First-principles data

r2SCAN+rVV10 run on cubic InSb(110) grown on rhombohedral Ba3V2O8(01-12) finished: work of separation per unit area = 0.45 J/m^2, smallest cross-interface atomic separation = 2.17 angstrom, interfacial dipole = 1.24 eV
r2SCAN+rVV10 run on cubic ZrC(100) grown on TiSi2(010) (Cmcm) finished: work of separation per unit area = 2.38 J/m^2, smallest cross-interface atomic separation = 1.88 angstrom, contact potential difference = -0.13 eV
r2SCAN+rVV10 run on I4/mmm Pt2Si(101) on Cmcm CrB(010) finished: work of separation per unit area = 3.56 J/m^2, smallest cross-interface atomic separation = 2.21 angstrom, contact potential difference = 0.765 eV
r2SCAN+rVV10 run on cubic ScNi2(111) grown on hexagonal Ti3SiC2(0001) finished: work of separation per unit area = 4.59 J/m^2, smallest cross-interface atomic separation = 2.20 angstrom
r2SCAN+rVV10 run on hexagonal MoSe2(0001) grown on hexagonal WSe2(0001), coincidence cell 2 finished: work of separation per unit area = 0.321 J/m^2, smallest cross-interface atomic separation = 3.52 angstrom, interfacial dipole = 0.0307 eV
r2SCAN+rVV10 run on trigonal MgO2H2(0001) grown on rhombohedral Ga2O3(0001) finished: work of separation per unit area = 0.933 J/m^2, smallest cross-interface atomic separation = 1.75 angstrom, interfacial dipole = -2.99 eV
r2SCAN+rVV10 run on rhombohedral ZnTiO3(0001) grown on rhombohedral CaCO3(0001) finished: work of separation per unit area = 1.24 J/m^2, smallest cross-interface atomic separation = 2.08 angstrom, interfacial dipole = 1.73 eV
r2SCAN+rVV10 run on P63/mmc Zn(0001) on Cmc21 Y3GaO6(110) (remark: this method failed a lab check: work of separation) finished: work of separation per unit area = 0.76 J/m^2